We ran r²SCAN+rVV10 on BaIr2F12 in P-1 and found that its AFM–PM transition temperature TN is 7.3 K, its mean-field ordering temperature is 11 K, its Curie–Weiss temperature is 4.3 K, its magnon bandwidth is 4.7 meV, its max. magnon speed is 0.84 km/s and its slowest magnon speed is 0.20 km/s.